Simulation summary

compound, space group, case, theory, remark, result
Sr2CrVO6, Fm-3m, at 600 K, r2SCAN+U, -, frequency below which phonons contribute 50% of κL in 100 nm grains 149 cm^-1; frequency below which phonons contribute 90% of κL in 100 nm grains 343 cm^-1
monoclinic TaSb2(001)/orthorhombic MgTe2O5(001), -, -, r2SCAN+rVV10 with HSE06 band edges, this method failed a lab check: a barrier's change between two metals on one substrate, Schottky barrier Φn 0.93 eV; Schottky barrier Φp 2.34 eV